Simulation summary

RuMnSr4O8 [No. 65] | r2SCAN+U | C11 212 GPa | C12 75.4 GPa | C13 82.9 GPa | C22 256 GPa | C23 74.8 GPa | C33 211 GPa
NiAgF6 [No. 148] | r2SCAN+U | u_rms,∥c(Ag, 298 K) 0.087 Å | root mean square atomic displacement (Ag, ⊥ c, 298 K) 0.086 Å | u_rms,∥c(Ni, 298 K) 0.085 Å | root mean square atomic displacement (Ni, ⊥ c, 298 K) 0.086 Å | u_rms,∥c(F, 298 K) 0.125 Å | root mean square atomic displacement (F, ⊥ c, 298 K) 0.116 Å
Nb5Mo4 [I4/mmm] | r²SCAN | ε_1 at 633 nm -2.2 | absorptive part ε_2 of the complex permittivity for 633 nm light 26
NbTiSe [No. 129] | r2SCAN+SOC | density of states within about 0.4 eV of the Fermi energy 0.613 states/eV per atom
ordered AgAlTe1.5S0.5 [No. 5] | r2SCAN+rVV10 | hole mass 24° off the ab-plane normal 0.26 mₑ | effective hole mass parallel to b 0.73 mₑ | m_h* (24° from a) 2.4 mₑ
SnCu6Pd [No. 187] | r²SCAN | electronic density of states at the Fermi level N(E_F) 0.26 per eV per atom
huntite-type dysprosium aluminoborate | r²SCAN | density ρ 4.43 g/cm3 | formation energy ΔE_cp relative to the most competing phases -11 meV/atom
InZn2AsO6 [No. 15] | r²SCAN | formation energy relative to the convex hull 50 meV/atom | crystal binding energy relative to isolated atoms 4.10 eV per atom | density ρ 6.12 g/cm3
SrCaTe2 [R-3m] | r2SCAN with spin–orbit coupling | intrinsic electrical conductivity divided by the relaxation time at 900 K 0.00017 ×10¹⁸ per Ω m s
Bi2SrTe4 [No. 166] | r2SCAN+rVV10 | calculated band gap of the monolayer 1.50 eV | calculated minimum direct band gap of the monolayer 1.69 eV | calculated monolayer band gap with spin-orbit coupling 0.63 eV
ScVO8Se2 [No. 14], vacancy on the oxygen sublattice, 4e (0.5, 0.57, 0.97) | HSE | (2+/+) thermodynamic transition level above the valence band edge 1.56 eV | (2+/+) thermodynamic transition level below the conduction band edge 2.40 eV | (+/0) thermodynamic transition level above the valence band edge 2.40 eV | (+/0) thermodynamic transition level below the conduction band edge 1.56 eV | (0/-) thermodynamic transition level above the valence band edge 2.78 eV | (0/-) thermodynamic transition level below the conduction band edge 1.18 eV
Ba2Zn4In3Al [P-4m2] | r²SCAN | V_zz(Ba) 3.54 ×10²¹ V/m² | Ba quadrupolar asymmetry parameter η_Q 0.09 | unsigned quadrupole coupling constant (QCC) of Ba 20.2 MHz | maximum barium nuclear quadrupole resonance (NQR) frequency 10.1 MHz | V_zz(Al) -1.71 ×10²¹ V/m² | Al quadrupolar asymmetry parameter η_Q 0.00
Al2IrPt [No. 119] | SevenNet-l3i5 (machine-learned potential) | second-order elastic constant C11 262.7 GPa | second-order elastic constant C12 250.3 GPa | second-order elastic constant C13 124.0 GPa | second-order elastic constant C33 236.0 GPa | second-order elastic constant C44 -46.38 GPa
AlAc2KO5 [No. 140] | r²SCAN | formation energy relative to the convex hull 43 meV/atom | crystal binding energy relative to isolated atoms 6.06 eV per atom | density ρ 6.92 g/cm3 | ΔE_f with SOC -3.203 eV per atom
Fr2KZrOF5 [I4mm] | r²SCAN | electron effective mass m_n* (density of states) 0.44 mₑ | effective density of states in the conduction band at room temperature 7.2e+18 per cm³ | E_CB2 − E_CB1 0.12 eV | effective mass of holes 3.7 mₑ | hole density-of-states effective mass 19 mₑ | N_V (300 K) 2e+21 per cm³
ZnRh2La2 [No. 15] | r²SCAN | worst-axis ρ_0λ 27.1 ×10⁻¹⁶ Ω m²
Sb2Te2Se(0001) [R-3m] covered by CdS(0001)A [P63mc] | r2SCAN+rVV10 | work of interfacial separation 0.37 J/m² | shortest interatomic distance across the interface 3.18 Å | interface dipole potential step ΔV 0.60 eV
AlTi5C2 [No. 187], cell parameters taken from Zr5AlC2 | SCAN | calculated energy band gap 0.00 eV
In3Au2IrY3 [No. 189] | r²SCAN | calculated energy band gap 0.00 eV
Ir2CaO6 [No. 162] | r²SCAN | volume per atom 12.9 Å3/atom
ScCaTlCl6 [No. 163] | r2SCAN+rVV10 | minimum Sc–Cl interatomic distance 2.50 Å | minimum Ca–Cl interatomic distance 2.72 Å | minimum Tl–Cl interatomic distance 3.15 Å
c-boron nitride, copper at an interstitial site, at the allowed chemical potentials that minimize its formation energy | r2SCAN with HSE06 band edges | defect formation energy at the valence band maximum (q = +1) 11.03 eV | defect formation energy at the valence band maximum (q = 0) 15.60 eV
Zr3NbSe8 [R-3m] | r2SCAN+rVV10 | average voltage vs. Li down to 0.05 V 1.06 V | gravimetric Li capacity (0.05 V lower cut-off) 430 mAh/g | volume expansion on discharge to 0.05 V vs. Li metal 69 %
K5FrBr6 [No. 12] | r2SCAN+rVV10 | hole effective mass along a direction 2° from [101] 3.2 mₑ | effective hole mass parallel to b 4.7 mₑ | hole effective mass along a direction 2° from [10−1] 10 mₑ